{"compound": "P-phase Cu₂MoS₄", "system": "mobile electrons", "method": "HSE06 with spin–orbit coupling", "maximum S²σ/τ at 300 K for abs(S) ≥ 100 μV/K [×10¹⁰ W/(m K² s)]": 12}
{"compound": "RuSiP3O11", "space_group": "R-3c", "method": "r²SCAN", "magnetization M [μB/atom]": 0.00}
{"compound": "amorphous Ga2O3 on 4H-SiC", "method": "dielectric-dependent PBE0", "remark": "a learned potential made the glass", "theoretical forbidden gap width of the dielectric [eV]": 4.686}
{"compound": "C16H21AlClN", "space_group": "P-1", "method": "r2SCAN+rVV10", "me* (8° from [101̄]) [mₑ]": 4.1, "electron effective mass at 14° from the normal to the ac plane [mₑ]": 5.0, "me* (14° from [101]) [mₑ]": 7.8}